DFT (r2SCAN) gives Pd2Cu5Si (Pbam, #55) an imaginary part of the dielectric constant due to interband transitions at 0.5 eV of 125, an imaginary part of the dielectric constant due to interband transitions at 0.75 eV of 61, an imaginary part of the dielectric constant due to interband transitions at 1 eV of 42, an imaginary part of the dielectric constant due to interband transitions at 1.25 eV of 26, an imaginary part of the dielectric constant due to interband transitions at 1.5 eV of 18 and an imaginary part of the dielectric constant due to interband transitions at 2 eV of 13.
SevenNet-l3i5 (machine-learned potential) predicts that Cs3Ta2NbO9 (Cmmm, #65) has a frequency of the lowest Γ-point optical mode (negative values denote imaginary frequencies) of -291.3 cm-1.